Hf$_2$MoB$_6$ in P6/mmm | r2SCAN | product of resistivity and electron mean free path along the least favourable axis 10.2 ×10⁻¹⁶ Ω m² | current spin polarisation P -16 %
Na$_2$ZnPd$_2$O$_6$ in C2/m | r2SCAN | energy above the hull (EAH) 0.0 meV per atom | cohesive energy E$_c$ 3.78 eV/atom | crystallographic density D$_x$ 5.40 g/cm3
Zn0.25Mg0.75V2O4 in I41/a, random alloy | r²SCAN+U | heat of mixing -0.3 meV per atom | solid-solution interaction parameter W -0.012 eV per shared site | net spin moment m$_s$ 0.00 Bohr magnetons per atom | crystallographic density D$_x$ 4.45 g/cm3 | excess volume relative to Vegard's law 0.0 %
HfZnAl in P$\bar{6}$m2 | r2SCAN | L* (CIELAB colour) 74 | CIELAB red-green coordinate a* 2 | CIELAB b* 2 | CIELAB chroma C* 2
KAs2 in C2/m | r²SCAN+rVV10 | C44 14.7 GPa | C55 13.1 GPa | C66 6.4 GPa | C15 -3.4 GPa | C25 -0.7 GPa | C35 -3.6 GPa
K3NaMn2Cl9 in P-3m1 | r2SCAN | Curie point 250 K | T$_{MFA}$ 486 K | Curie–Weiss θ 486 K | magnon band width 99 meV
CaAuSb in P6$_3$/mmc, electrons | r²SCAN+SOC (remark: The undoped crystal's own electrons and holes change the coefficient by 10 μV/K or more up to 10²⁰ per cm³ at 300 K, up to 10²⁰ at 600 K and up to 10²¹ at 900 K, and the second set's often at heavier doping and lower temperature too. Those values, of which some even have their sign reversed, hang on the overlap, and on giving electrons and holes the same relaxation time. r2SCAN can close a real gap) | thermopower at 900 K for a doping level of 1e+18 cm⁻³ -13 μV/K | thermopower at 900 K for a doping level of 1e+19 cm⁻³ -16 μV/K | thermopower at 900 K for a doping level of 1e+20 cm⁻³ -41 μV/K | thermopower at 900 K for a doping level of 1e+21 cm⁻³ -105 μV/K
Al2GeO5 in I41/amd, (001) surface | r2SCAN | E$_{vac}$ − E$_{VBM}$ 7.41 eV
Cu$_2$FeGeSe$_4$ in Pmn2$_1$ | r2SCAN | crystallographic density D$_x$ 5.46 g/cm3 | signed distance to the hull of all other phases (positive above) 23 meV per atom | cohesive energy E$_c$ 3.62 eV/atom [observed: Cu2FeGeSe4 (tetragonal, I-42m): density 5.47 g/cm³ (calculated from X-ray cell)]
La$_3$Tl$_2$Sn$_5$ in Cmmm | r2SCAN | reflectivity for light of wavelength 450 nm 57 % | reflectivity for light of wavelength 550 nm 60 % | reflectivity for light of wavelength 633 nm 64 % | reflectivity for light of wavelength 650 nm 65 %
Ir$_2$Al$_2$Si in P$\bar{3}$m1 | r2SCAN | mean atoms-in-molecules (AIM) basin volume for Ir 26.8 Å^3 | mean atoms-in-molecules (AIM) basin volume for Al 5.5 Å^3 | mean atoms-in-molecules (AIM) basin volume for Si 10.4 Å^3
WSi$_2$(001) (I4/mmm) covered by MgO(100) (Fm$\bar{3}$m) | r²SCAN+rVV10 (remark: an idealized interface; this method failed its lab check) | inverse interface capacitance with both electronic and lattice screening 0.2 m²/F | relaxed-ion EOT penalty 0.1 angstrom
gadolinium pyrosilicate (Gd$_2$Si$_2$O$_7$) in C2/m | HSE12 | theoretical band gap 6.80 eV
La$_2$Au$_7$Al$_{12}$ in P$\bar{3}$ | r2SCAN | number of electrons in occupied 3p states per Al atom 2.2 | Al 3p-band center vs. E$_F$ (occupied states) -3.87 eV
Na$_2$La$_2$Cd$_4$As$_2$Se$_3$S$_2$ in R3m | r2SCAN | magnetic moment per atom 0.00 Bohr magnetons per atom
(110) Fe$_3$CoPt$_4$ surface in P4/mmm, t$_{film}$ = 5.7 Å | WC | work function 4.79 eV